Compound & Space group & Method & Small-sphere absorption in water over the 400–700 nm range [μm²/μm³] & Small-sphere absorption in water over the 700–1350 nm range [μm²/μm³] \\
\hline
LaIrAsO & P4/nmm & r2SCAN & 11 & 6.5 \\
Au$_4$InSc$_2$Y & R$\bar{3}$m & r2SCAN & 20 & 4.4 \\
AsBaPd & P$\bar{6}$m2 & r2SCAN+rVV10 & 29 & 8.7 \\
Zr4MnIr3 & I4/mmm & r2SCAN & 17 & 4.8 \\
AlCo$_2$Fe & Fm$\bar{3}$m & r2SCAN & 12 & 6.7 \\
NaCl-type thorium monoselenide & - & r2SCAN+rVV10 & 38 & 3.5 \\
BaLaAu3 & Cmcm & r2SCAN & 27 & 7.6 \\
Au$_5$Ba$_2$Ga & I4mm & r2SCAN & 25 & 6.5 \\